Computed values

When MoSiGe (Cmmm, #65) is calculated with PET-OMat-S (machine-learned potential), the conventional cell volume (12 atoms) is 173.3 Å³.

When Nb₂B₃ (Cmcm, #63) is calculated with DFT (r2SCAN), the volume of the conventional unit cell is 201.6 Å³ and the number of atoms in the cell is 20.